Computed values

With G₀W₀@r2SCAN, we obtain for MoIr3 (P63/mmc) an inelastic lifetime τ of 2 eV electrons in the G0W0 approximation of 6.3 fs, a G0W0 electron inelastic mean free path at 2 eV of 2.6 nm, a G0W0 electron inelastic mean free path at 5 eV of 1.5 nm, a G0W0 quasiparticle lifetime of holes 2 eV below the Fermi level of 11.6 fs and a hot-hole inelastic mean free path λh at 2 eV from one-shot GW of 4.6 nm.